At the r2SCAN level, the (100) surface of LiBe4H4(BH4)5 in P-4 shows a surface formation energy of 0.10 J/m².